First-principles data

r2SCAN+U predicts that triclinic Fe3O10V3 in P-1, No. 2 has a D_calc of 4.93 g cm⁻³ and a ΔE vs. competing phases of 39 meV per atom.
r2SCAN+U predicts that cubic FeO6OsSr2 in Fm-3m, No. 225 has a D_calc of 7.02 g cm⁻³.
PET-MAD-S 1.6 (machine-learned potential) predicts that orthorhombic AgH2LiPd in Cmcm, No. 63 has a polycrystalline shear modulus in the Voigt-Reuss-Hill approximation of 21.23 GPa, an E_Hill of 57.33 GPa, a maximum zone-centre vibrational frequency of the computational cell of 1623 1/cm, a ΔE_mix vs. I4/mmm Li2PdH2 and I4/mmm Ag2PdH2 of -4.972 meV per atom, a ν (Hill average) of 0.350 and a longitudinal sound speed in the polycrystalline material of 3.660 km s⁻¹.
HSE06@PBE predicts that a neutral Te vacancy (V_Te) (site 3 of 4) in a sheet of BiSbSeTe2 (20-atom cell) has a calculated maximum gap around the Fermi energy of 0.684 eV and a calculated energy separation between the highest filled and lowest empty states of 0.684 eV.
r2SCAN gives monoclinic NiO6Pb2Te in C2/m, No. 12 a ΔHf of -1.2 eV atom⁻¹.
r2SCAN+U predicts that orthorhombic Ba2Fe4O11Sr2 in Cmmm, No. 65 has a magnetization M of 0.0 Bohr magnetons per atom.
PBE+D3(BJ) predicts that trigonal Pt3Se10Ti2 in P-3m1, No. 164 (-1.5% biaxial strain in the (11-20) plane) has an out-of-plane strain normal to (11-20) of 0.817 %.
r2SCAN predicts that CsBeNbO4 in P21 has a magnetization M of 0.0 Bohr magnetons per atom.